Calculated properties

- YbRh2Si2 (YRS) in I4/mmm: r2SCAN hyperbolic window width 0.00 eV, mean imaginary part of the interband dielectric function from 800 to 2500 nm 38
- Sr2MgAu4Sn3 in P-4m2: r2SCAN hyperbolic window width 0.00 eV, mean imaginary part of the interband dielectric function from 800 to 2500 nm 25
- CrB-type vanadium monoboride: r2SCAN hyperbolic window width 0.00 eV, mean imaginary part of the interband dielectric function from 800 to 2500 nm 41
- Sr3Ni2Al7 in R-3m: r2SCAN hyperbolic window width 0.00 eV, mean imaginary part of the interband dielectric function from 800 to 2500 nm 36
- Sr3Pd2Ag4 in C2/m: r2SCAN hyperbolic window width 0.00 eV, mean imaginary part of the interband dielectric function from 800 to 2500 nm 9.3
- CuAl5 in P4/mmm: r2SCAN hyperbolic window width 0.00 eV, mean imaginary part of the interband dielectric function from 800 to 2500 nm 63
- ScHf4Al in C2/m: r2SCAN hyperbolic window width 0.00 eV, mean imaginary part of the interband dielectric function from 800 to 2500 nm 49
- CaIrSn3 in I4mm: r2SCAN hyperbolic window width 0.00 eV, mean imaginary part of the interband dielectric function from 800 to 2500 nm 36
- YRh3Ge2 in Imma: r2SCAN hyperbolic window width 0.00 eV, mean imaginary part of the interband dielectric function from 800 to 2500 nm 41
- Cu5GeP in P4/mmm: r2SCAN hyperbolic window width 0.00 eV, mean imaginary part of the interband dielectric function from 800 to 2500 nm 21
- SrLa8Co2 in C2/m: r2SCAN hyperbolic window width 0.00 eV, mean imaginary part of the interband dielectric function from 800 to 2500 nm 44
- La2Pd3PtGe4 in P-4m2: r2SCAN hyperbolic window width 0.00 eV, mean imaginary part of the interband dielectric function from 800 to 2500 nm 33
- HfNi5 in P6/mmm: r2SCAN hyperbolic window width 0.00 eV, mean imaginary part of the interband dielectric function from 800 to 2500 nm 57
- La5RuIn2 in Pbam: r2SCAN hyperbolic window width 0.00 eV, mean imaginary part of the interband dielectric function from 800 to 2500 nm 36
- Ca2Pt4Ge3 in Cmce: r2SCAN hyperbolic window width 0.00 eV, mean imaginary part of the interband dielectric function from 800 to 2500 nm 40
- CaMgPt2 in Pmmm: r2SCAN hyperbolic window width 0.00 eV, mean imaginary part of the interband dielectric function from 800 to 2500 nm 30
- Y2AgAl3 in Fmmm: r2SCAN hyperbolic window width 0.00 eV, mean imaginary part of the interband dielectric function from 800 to 2500 nm 26
- Pd5Ag4Au in P4/mmm: r2SCAN hyperbolic window width 0.00 eV, mean imaginary part of the interband dielectric function from 800 to 2500 nm 15
- ZnGa6Sn in P-1: r2SCAN hyperbolic window width 0.00 eV, mean imaginary part of the interband dielectric function from 800 to 2500 nm 39
- LaPdZn2Al in Imm2: r2SCAN hyperbolic window width 0.00 eV, mean imaginary part of the interband dielectric function from 800 to 2500 nm 45
- Ag2Zn8Al3 in P2/m: r2SCAN hyperbolic window width 0.00 eV, mean imaginary part of the interband dielectric function from 800 to 2500 nm 85
- YCu3 in Pmmn: r2SCAN hyperbolic window width 0.00 eV, mean imaginary part of the interband dielectric function from 800 to 2500 nm 45
- BaIr6In12 in R-3m: r2SCAN hyperbolic window width 0.00 eV, mean imaginary part of the interband dielectric function from 800 to 2500 nm 33
- Ti2PdPt in P4/mmm: r2SCAN hyperbolic window width 0.00 eV, mean imaginary part of the interband dielectric function from 800 to 2500 nm 39
- Sr2Ir3PdSb4 in P-4m2: r2SCAN hyperbolic window width 0.00 eV, mean imaginary part of the interband dielectric function from 800 to 2500 nm 34
- La3Mg3Ga8 in Immm: r2SCAN hyperbolic window width 0.00 eV, mean imaginary part of the interband dielectric function from 800 to 2500 nm 43
- Y2RhAl in P2_1/m: r2SCAN hyperbolic window width 0.00 eV, mean imaginary part of the interband dielectric function from 800 to 2500 nm 45
- YIrAl11 in C2/m: r2SCAN hyperbolic window width 0.00 eV, mean imaginary part of the interband dielectric function from 800 to 2500 nm 78
- Sr2PdAu3Al4 in P-4m2: r2SCAN hyperbolic window width 0.00 eV, mean imaginary part of the interband dielectric function from 800 to 2500 nm 43
- V3Ag in Cmmm: r2SCAN hyperbolic window width 0.00 eV, mean imaginary part of the interband dielectric function from 800 to 2500 nm 54
- BaPd2Zn2 in I4/mmm: r2SCAN hyperbolic window width 0.00 eV, mean imaginary part of the interband dielectric function from 800 to 2500 nm 27
- LaHfIn6 in P4/mmm: r2SCAN hyperbolic window width 0.00 eV, mean imaginary part of the interband dielectric function from 800 to 2500 nm 44